Calculated properties

| Crystal | Space group | Method | Result |
|---|---|---|---|
| MnV2(PO4)3 | C2/c | r2SCAN+U | unit cell volume (72 atoms) 876.2 Å³ |
| CuPS | Pnma, no. 62 | rev-vdW-DF2 | unit cell volume 210.4 Å³; number of formula units Z 4 |
| MgZnO2 | P3m1, no. 156 | PET-OMat-S (machine-learned potential) | unit cell volume (8 atoms) 98.54 Å³ |
| CrCl3 | R-3c, no. 167 | HSE06 | unit cell volume (hexagonal axes, Z = 6) 500.4 Å³ |
| UNI | P4/nmm, no. 129 | PBEsol | unit cell volume 138.3 Å³; number of atoms in the cell 6 |
| Ba2Si3Ge | Imm2, no. 44 | PET-OMAD-S (machine-learned potential) | unit cell volume 303.9 Å³; number of atoms in the cell 12 |
| In3GaP4 | P-43m, no. 215 | revPBE+D3(BJ) | unit cell volume (8 atoms) 191.6 Å³; volume per atom 23.95 Å³ |
| NaNO2 | Imm2 | vdW-DF3-opt2 | unit cell volume 105.3 Å³; number of atoms in the cell 8 |
| BaSi2 | I41/amd | WC | unit cell volume (12 atoms) 299.1 Å³ |
| MnTcO3 | P-1, no. 2 | r2SCAN+U | unit cell volume (10 atoms) 112.2 Å³ |
| Mg2AuInS4 | I-42m, no. 121 | HSE06 | unit cell volume (16 atoms) 373.4 Å³; volume per atom 23.34 Å³ |
| ZnSc2O4 spinel | - | r2SCAN+D3(BJ) | unit cell volume 658.3 Å³; number of atoms in the cell 56 |
| AgInGeTe3S | P1, no. 1 | PBEsol | unit cell volume 212.9 Å³; number of atoms in the cell 7; volume per atom 30.42 Å³ |
| K2ZnMo2O8 | P-3m1, no. 164 | r²SCAN | unit cell volume 228.3 Å³; number of formula units Z 1 |
| rhombohedral SrUO4 | - | r2SCAN+rVV10 | unit cell volume (hexagonal axes) 244.4 Å³; number of atoms in the cell 18; volume per atom 13.58 Å³ |
| GaAl2P2Sb | Imm2, no. 44 | PBEsol | unit cell volume 275.5 Å³; number of atoms in the cell 12 |
| Hf2TiInB | P4/mmm, no. 123 | r²SCAN | unit cell volume 91.45 Å³; number of formula units Z 1 |
| BaCaTa2O6 | P4/mmm | mBEEF | unit cell volume 131.7 Å³; number of formula units Z 1 |
| YbBr2 | Pbca | PBEsol | unit cell volume (Z = 8) 677.0 Å³ |
| Hf2MoRu | P4/mmm, no. 123 | OFR2 | unit cell volume (Z = 1) 68.62 Å³ |
| wolframite InNbO4 | - | PBEsol | unit cell volume 144.7 Å³; number of formula units Z 2; volume per atom 12.06 Å³ |
| MnCu5As | P4/mmm, no. 123 | PBEsol | unit cell volume 92.87 Å³; number of atoms in the cell 7; volume per atom 13.27 Å³ |
| alpha-quartz SiO2 | P3221 | Vashishta (force field) | unit cell volume 113.2 Å³; number of atoms in the cell 9 |
| HfTiW2Si2 | Amm2, no. 38 | PBEsol | unit cell volume 185.7 Å³; number of atoms in the cell 12 |
| MgVAsO6 | Cm, no. 8 | PET-OMAD-S (machine-learned potential) | unit cell volume (Z = 2) 226.0 Å³ |
| YIrSi | P6_3/mmc, no. 194 | PBE | unit cell volume (Z = 2) 118.9 Å³ |
| CdHg2Zn2Te5 | Imm2, no. 44 | Stillinger-Weber (force field) | unit cell volume 630.3 Å³; number of formula units Z 2 |
| LaTa2NbN6 | Pnma | r²SCAN | unit cell volume (Z = 4) 531.6 Å³ |
| ZrNiSn half-Heusler | - | PBE | unit cell volume 232.6 Å³; number of atoms in the cell 12 |
| La3AgAu3 | Imm2 | r²SCAN | unit cell volume (14 atoms) 376.3 Å³ |
| Mn3PO7 | R3m, no. 160 | MACE-MPA-0 (machine-learned potential) | unit cell volume (hexagonal axes, Z = 3) 407.5 Å³ |
| NpTcB4 | Cmmm | r²SCAN | unit cell volume 248.4 Å³; number of atoms in the cell 24 |